DFT results

formula	space group	system	functional	remark	result
zinc-blende Si0.5Ge0.5	#216	vacancy–P defect pair (V(Si)–P(Si)), alloy in an ordered configuration	HSE	P_Si–v_Si(-2) can rearrange into a lower defect; P_Si–v_Si can rearrange into a lower defect	total magnetic moment in charge state -2 1 μB
β-Si3N4	#176	Mg–Ge defect pair (Mg(Si)–Ge(Si))	HSE	-	total magnetic moment in charge state 0 0 μB; total magnetic moment in charge state -1 1 μB
wurtzite BeO	P63mc	F on O's site next to F on O's site	HSE	F_O–F_O(-3) may not be converged	total magnetic moment in charge state -3 1 μB
monoclinic ZrO2	-	Mg–Ga defect pair (Mg(Zr)–Ga(Zr))	HSE	the host may rearrange around Ga_Zr–Mg_Zr(-1)	total magnetic moment in charge state -1 0 μB